Crystal & Symmetry & Method & Result \\
\hline
ZnGa2SnN4 & Pm & SOGGA11 & electron effective mass m* 0.10 m_0 \\
Sc5Co2Ga & I4/mcm & DFT-r2SCAN & occupation n_4p per Ga atom 2.9; gallium 4p band centre (filled states only, Fermi level at zero) -1.89 eV \\